- Fe₂Sb₃O₇ [Cmc2₁, #36]: PBE+U conventional cell volume 682.1 Å³, number of formula units Z 4
- La2ScAlO6 [P4/mmm]: MACE-MPA-0 (machine-learned potential) cell volume (Z = 1) 122.9 Å³, volume per atom 12.29 Å³